Calculated properties

compound  symmetry  theory  remark  result
Sc5C3As  Pbam  r2SCAN  -  magnetic moment per formula unit 0.00 μB
orthorhombic Ba4Cu4Co2O4SeS3  Amm2, #38  PBEsol  another spin order may be lower  magnetic moment 3.85 μB/formula unit
CrFeV2O8  C2/m  PBE+U  other calculations of this phase find no net moment  net magnetic moment 2.00 μB per formula unit
tetragonal MgAs2O6  P4_2/mnm, #136  r2SCAN+rVV10  -  magnetic moment 0.00 μB per formula unit